Calculated properties

formula & theory & remark & result \\
\hline
HfS₂ (0001)/YBO₃ (100) & r2SCAN+rVV10 & - & work of separation W_sep 0.46 J/m^2; shortest film–substrate distance 2.85 Å; interface dipole Δ 0.03 eV \\
Ru (0001)/Ga₂O₃ (100) (β-gallia type) interface & r2SCAN+rVV10 & this method failed a lab check: a work of adhesion's change between two substrates & work of separation W_sep 1.00 J/m^2; adhesion energy Wad (capped at twice the metal's surface energy) 1.00 J/m^2; Young contact angle θY 134 ° \\
I4/mcm Co2B(110) on P21/c HfO2(11-1) & r2SCAN+rVV10 & this method failed a lab check: work of separation & work of separation W_sep 1.82 J/m^2 \\
Fm-3m Pt(111) on P4/nmm Ta2Se(001) & r2SCAN+rVV10 & - & work of separation W_sep 1.47 J/m^2; shortest film–substrate distance 2.45 Å; work function difference (Pt minus Ta₂Se) 2.09 eV \\